Calculated properties

SrAu6Zn [P4/mmm] was studied in r2SCAN meta-GGA, where its permittivity at 633 nm (ε1) equals -12 and its permittivity at 633 nm (ε2) equals 9.9.